Simulation summary

compound, space group, functional, result
cubic CoPt, Pm-3m, EAM (force field), unit cell volume (Z = 1) 24.86 Å³
monoclinic CdZn5S4Te2, Cm, DFT (r2SCAN), unit cell volume 560.3 Å³; number of atoms in the cell 24